First-principles data

hexagonal Y₅Sn₃ (space group P6₃/mcm, No. 193), Ta as a dilute alloying solute by r²SCAN (remark: it replaces Y) → dissolution energy at saturation 1.56 eV, solute misfit volume -18.8 Å³ per solute atom, impurity moment μ_imp 0.9 μ_B